Computed values

compound	space group	theory	remark	result
GaPdHf<sub>4</sub>	P4/mcc, no. 124	DFT (r2SCAN)	-	unit-cell volume 235.1 Å³; number of formula units Z 2
PtHfGe	Pnma, no. 62	vdW-DF3-opt1	-	unit-cell volume (12 atoms) 198.9 Å³
Sc<sub>6</sub>GeS<sub>3</sub>	P2<sub>1</sub>/m, no. 11	DFT (r2SCAN)	-	unit-cell volume 396.6 Å³; number of formula units Z 2
FeNi<sub>2</sub>AsO<sub>6</sub>	R3, no. 146	r²SCAN+U	-	unit-cell volume (hexagonal axes) 291.6 Å³; number of atoms in the cell 30; volume per atom 9.720 Å³
Y2Au3Ge	Pmm2	DFT (r2SCAN)	-	unit-cell volume (Z = 1) 127.2 Å³; volume per atom 21.20 Å³
Pt<sub>9</sub>FeW<sub>2</sub>	P4/mmm, no. 123	hybrid DFT (HSE06)	-	unit-cell volume 180.7 Å³; number of atoms in the cell 12; volume per atom 15.06 Å³
YAt3	Cmcm	rVV10	-	unit-cell volume (Z = 4) 641.9 Å³
TaScCaBaO<sub>6</sub>	F-43m, no. 216	rSCAN	-	unit-cell volume (Z = 4) 536.5 Å³
MoYN<sub>2</sub>	Pnma, no. 62	DFT (r2SCAN)	-	unit-cell volume 191.8 Å³; number of formula units Z 4; volume per atom 11.99 Å³
NiAg<sub>2</sub>SiTe<sub>4</sub>	I-42m, no. 121	MACE-MPA-0 (machine-learned potential)	-	unit-cell volume 460.5 Å³; number of atoms in the cell 16
Fe<sub>2</sub>Sc<sub>3</sub>Mg	P4/mmm, no. 123	r²SCAN+rVV10	doubtful: the cells may be in different spin or electronic states, so their differences needn't come from the stated change	unit-cell volume (Z = 1) 105.8 Å³
CsMgInBi2	I-4m2	r²SCAN+rVV10	-	unit-cell volume 357.7 Å³; number of formula units Z 2
In<sub>4</sub>Ag<sub>3</sub>Au	P3m1, no. 156	CHGNet 0.3.0 (machine-learned potential)	-	unit-cell volume (8 atoms) 179.2 Å³
KH<sub>2</sub>N	Cm, no. 8	DFT (PBEsol)	-	unit-cell volume (8 atoms) 107.4 Å³
chalcopyrite BeCN2	I-42d	DFT (PBE)	-	unit-cell volume 99.04 Å³; number of atoms in the cell 16
HgCd3SSeTe2	Cm	PET-OMAD-S (machine-learned potential)	-	unit-cell volume 484.4 Å³; number of formula units Z 2; volume per atom 30.27 Å³
Al4BSb5	R3m	optB88-vdW	-	unit-cell volume (hexagonal axes, 30 atoms) 836.6 Å³; volume per atom 27.89 Å³
SnAg<sub>3</sub>Pt<sub>4</sub>	I4/mmm, no. 139	SG4	-	unit-cell volume (Z = 2) 256.4 Å³
Hg8SeTe7	R3m	MACE-MPA-0 (machine-learned potential)	-	unit-cell volume (hexagonal axes) 1744 Å³; number of formula units Z 3
MnCu4C2S2	P1, No. 1	r²SCAN+rVV10	-	unit-cell volume (Z = 8) 1034 Å³
CsGeN	P4/nmm	DFT (LDA)	-	unit-cell volume (6 atoms) 174.4 Å³; volume per atom 29.07 Å³
CaAsP<sub>2</sub>	P-1, no. 2	DFT (r2SCAN)	-	unit-cell volume 173.1 Å³; number of formula units Z 2
Zr<sub>3</sub>HfO<sub>8</sub>	I-42m, no. 121	DFT (PBE)	-	unit-cell volume 273.9 Å³; number of atoms in the cell 24; volume per atom 11.41 Å³
ZnCdSb<sub>2</sub>	P2<sub>1</sub>/c, no. 14	r²SCAN+rVV10	-	unit-cell volume 422.9 Å³; number of formula units Z 4